Simulation summary

At the DFT-r2SCAN level, Li2MnZrS4 in P2/m shows a formation energy relative to the convex hull of 30 meV per atom, an atomization energy per atom of 4.54 eV per atom and a density of 3.35 g/cm^3.